Simulation summary

formula	space group	case	theory	remark	calculated band gap [eV]	experiment
SiO2	P2_1/c, no. 14	-	HSE	-	7.5	SiO2 (phase not stated): band gap = 9.0 eV (indirect)
NbZrTa2N4	Pmm2	on the lattice of HfZrTa2N4	HSE	-	0.0	-
Li6NiFe(CO3)2(PO4)2	Pm, no. 6	-	r2SCAN+U	-	2.7	-
Al2STe2	I4_1md, no. 109	-	MS-PBEl	-	2.0	-
Sb3Te4	R-3m	-	vdW-DF-cx	-	0.0	-
Ti2Pt2AlSb	I-42d, no. 122	-	HSE	-	1.5	-
Sr2YWO6	C2/m, no. 12	-	HSE	-	1.2	-
HfTiRu2	Fm-3m	-1.2% biaxial strain in the (001) plane	DFT-LDA	-	0.0	-
Cs2PrTe2I	P-3m1, no. 164	-	r²SCAN	4f levels left out	1.9	-
BaAl2S4	Cccm, no. 66	-	GW (G0W0 from PBE)	-	5.1	BaAl2S4 (cubic, Pa-3): band gap = 4.1 eV
RbCr3O8	C2/m, no. 12	-	HSE	-	3.1	-
Hf3Rh2CoAl3	P-62m, no. 189	-	MS-B86bl	-	0.0	-
Pd6CuAuIn2	C2, no. 5	(1,1) superlattice	r²SCAN	-	0.0	-
Ga2InNSbAs	Cm, no. 8	-	vdW-DF-C09	-	0.0	-
C3IN	P2_1/m, no. 11	in the unit cell of C3BrN	vdW-DF-C09	-	2.0	-
C4H12Cl2FeO4	P2_1/c, no. 14	-	HSE	-	4.1	-
Bi3SbSe2Te4	R3m, no. 160	under uniaxial strain of -0.75% in the [1-100] direction	HSE06+D3(BJ)	-	0.6	-
KO2	Immm, no. 71	-	HSE	-	1.9	-
Cs3RbAu2P2	Pm, no. 6	(001) biaxial strain, ε = +3%	r2SCAN0	-	2.3	-
InAl2P3	Pmn2_1, no. 31	in the unit cell of InAl2As3	HSE	-	2.0	-
Cs5P5Se12	P-4, no. 81	-	r2SCANh	-	2.4	optical gap = 2.17 eV (approximate absorption edge)
Sc2V2O7	C2/m	-	HSE	-	1.3	-
Sr2STe	R3m, no. 160	-	HSE	-	2.4	-
In2PAs	P3m1, no. 156	ε_biax = +2.4% in the (0001) plane, all other strains zero	r2SCAN+D3(BJ)	-	0.3	-